DFT results

- AlMgAsSe (Pmn2₁): HSE06 calculated lowest direct bandgap 2.47 eV, crystal density 3.47 g/cc
- WSb₂O₈ (Pc): HSE06 calculated lowest direct bandgap 2.88 eV
- TiMgN₂ (I4₁/amd): HSE06 calculated lowest direct bandgap 0.75 eV
- Mg5NpN5 (C2/m): r2SCAN calculated lowest direct bandgap 0.66 eV, calculated Eg (with SOC) 0.41 eV